Calculated properties

Compound, Space group, Case, Theory, Remark, Result
CuYS₂, "P-4m2, No. 115", -, PET-OMat-S (machine-learned potential), doubtful: the cell is unstable against strain in DFT, incompressibility 59 GPa
BaSrZnAl, R3m, -, r2SCAN+rVV10, -, magnetization 0.063 T; spin polarization P at the Fermi energy -29 %
"Si₀.₁₁₇C₀.₈₈₃:H glass (40 at.% H, 1.927 g/cc)", -, -, r2SCAN+rVV10, a learned potential made the glass; this method failed its lab check; its conductivities tend to be low, vibrational thermal conductivity at 100 K in the Allen–Feldman model 0.349 W/(m K); vibrational thermal conductivity at 150 K in the Allen–Feldman model 0.525 W/(m K); vibrational thermal conductivity at 200 K in the Allen–Feldman model 0.663 W/(m K); vibrational thermal conductivity at 250 K in the Allen–Feldman model 0.771 W/(m K); vibrational thermal conductivity at 400 K in the Allen–Feldman model 0.977 W/(m K); vibrational thermal conductivity at 500 K in the Allen–Feldman model 1.06 W/(m K)
Nb₆CN₂, "P312, No. 149", "O on the N site (ON) (site 2 of 2), on 1 of 6 sublattice sites", PBEsol, -, substitution energy -0.87 eV